tetragonal La2FeZn2Ge4 in I4/mmm by r2SCAN → logarithmic volume derivative of the magnetic moment 0.75, B 78.2 GPa
orthorhombic Ba2ZnBi2 in Cmc2_1 by r²SCAN+rVV10 → ΔE_hull 55 meV atom⁻¹, cohesive energy (E_coh) 3.13 eV atom⁻¹, calculated density 6.67 g/cm³, E_form (SOC) -0.874 eV atom⁻¹
TaNb14Ga in P4/mmm by r2SCAN → interband ε2 at 0.5 eV 99, interband ε2 at 0.75 eV 67, interband ε2 at 1 eV 53, interband ε2 at 1.25 eV 38, interband ε2 at 1.5 eV 31, interband ε2 at 2 eV 20
rhombohedral BiAlF6 in R-3 by HSE06+BSE → lowest direct exciton binding energy 1.567 eV, lowest dipole-allowed exciton energy 5.594 eV, real part of the complex refractive index at 589 nm with excitonic effects 1.612
CuLaOTe in P4/nmm by PBEsol → theoretical VBM–CBM gap 1.08 eV [observed: band gap = 2.4 eV (indirect)]
zircon-type LuVO4 in I41/amd by r2SCAN → vibrational free energy F_vib at T = 50 K 72 meV atom⁻¹, vibrational free energy F_vib at T = 100 K 70 meV atom⁻¹, vibrational free energy F_vib at T = 200 K 60 meV atom⁻¹, vibrational free energy F_vib at T = 298 K 43 meV atom⁻¹, vibrational free energy F_vib at T = 600 K -45 meV atom⁻¹, vibrational free energy F_vib at T = 1000 K -216 meV atom⁻¹
V6C5(0001) covered by Cu(111) by r²SCAN+rVV10 → work of separation per unit area 4.04 J/m², minimum distance across the interface d_min 1.94 angstrom, interfacial contact potential -0.576 eV
monoclinic Bi3Sb2S2 in C2/m by r2SCAN → ΔHf -0.09 eV atom⁻¹
monoclinic Al2Ti3O5 in C2/m by r²SCAN+U → calculated density 4.30 g/cm³, ΔE vs. competing phases 272 meV atom⁻¹, N(EF) 0.32 per eV per atom
MgCd2Se3 in Imm2 by r²SCAN+rVV10 → calculated density 4.88 g/cm³, ΔE vs. competing phases 9 meV atom⁻¹, cohesive energy (E_coh) 3.06 eV atom⁻¹
KNbO3/Ca0.5Pb0.5SnO3 interface on a (001) SrTiO3 substrate by a dielectric-dependent hybrid with spin–orbit coupling → valence band lineup (first layer measured from the second layer) -0.936 eV, theoretical band gap of the first layer 2.983 eV, theoretical band gap of the second layer 3.514 eV
monoclinic Sc6BiSb2Te3 in C2/m by r²SCAN+rVV10 → reflectance at 450 nm 36 %, reflectance at 550 nm 36 %, reflectance at 633 nm 34 %, reflectance at 650 nm 34 %
fluoborite (Mg3(BO3)F3), hole carriers by r²SCAN with spin–orbit coupling (remark: The holes are so heavy that they may hop rather than move in bands, which the calculation assumes) → thermoelectric power (TEP) at 900 K with doping of 1e+18 per cubic centimetre 959 uV/K, thermoelectric power (TEP) at 900 K with doping of 1e+19 per cubic centimetre 761 uV/K, thermoelectric power (TEP) at 900 K with doping of 1e+20 per cubic centimetre 562 uV/K, thermoelectric power (TEP) at 900 K with doping of 1e+21 per cubic centimetre 364 uV/K
amorphous Ge–Si–As–Se (16 at.% Ge, 7 at.% Si, 9 at.% As and 68 at.% Se) by r²SCAN+rVV10 (remark: a learned potential made the glass; this method failed its lab check; its conductivities tend to be low) → Allen–Feldman (AF) thermal conductivity at T = 300 K 0.135 W m⁻¹ K⁻¹, thermal diffusivity coefficient at 300 K 0.108 mm²/s
orthorhombic TiNi2Au in Pmmn by r2SCAN → average Bader volume per Ti atom 9.3 Å3, average Bader volume per Ni atom 12.4 Å3, average Bader volume per Au atom 18.8 Å3
MgRuGa in Amm2 by r2SCAN → CIELAB lightness L* 75, CIELAB a* -1, yellowness (b*) 13, CIELAB chroma C* 13
hexagonal SrYSi4N7 in P6_3mc, V_Sr^0 center, Sr-rich growth conditions by r2SCAN → energy of formation with atoms fixed at their unrelaxed positions 7.78 eV, change in total magnetization 0.0 Bohr magnetons
orthorhombic CuMgInTe3 in C222_1 by r²SCAN+rVV10 → ΔHf -0.55 eV atom⁻¹
Sc3PtIn3Ge2 in P-62m by r2SCAN → Drude plasma frequency 3.09 eV, rms Fermi velocity ⟨v_F²⟩^(1/2) 3.45 ×10⁵ m/s, product of electrical resistivity ρ and carrier mean free path λ 19.8 ×10⁻¹⁶ Ω m², lowest Drude plasma frequency 2.66 eV, max. plasma freq. 3.28 eV, resistivity–mean free path product along the best axis 18.0 ×10⁻¹⁶ Ω m²
SrV/HfO2 interface by r2SCAN (remark: a learned potential made the glass) → workfunction of the detached gate metal 2.694 eV, work of separation W_sep without relaxation 2.575 J/m²
Ta2WMoS8 in P3m1, neutral S-on-W antisite, 48-atom cell, from the pure elements by rev-vdW-DF2 (remark: doubtful: it includes the strain energy of another functional's geometry) → defect formation energy 6.06 eV
monoclinic LuScTa2O8 in P2 by PBEsol → electron effective mass 1.70 m₀
amorphous Si0.55Ca0.36Mg0.09Ox by r²SCAN+rVV10 (remark: a learned potential made the glass; this method failed its lab check; its conductivities tend to be low) → Allen–Feldman (AF) thermal conductivity at T = 300 K 0.831 W m⁻¹ K⁻¹, thermal diffusivity coefficient at 300 K 0.407 mm²/s
tetragonal CoGaGe in P4/nmm by r2SCAN → reflectance at 450 nm 42 %, reflectance at 550 nm 43 %, reflectance at 633 nm 43 %, reflectance at 650 nm 42 %